Simulation summary

[r2SCAN] GaCo4Ti5 (P4/mmm): net spin moment = 0.5 μB per atom